{"formula": "Ba2PbWO6", "sg": "C2/m, monoclinic", "xc": "PET-OMAD-S+D3(BJ) (machine-learned potential)", "remark": "without LO-TO splitting", "highest Γ-point phonon frequency [cm⁻¹]": 776}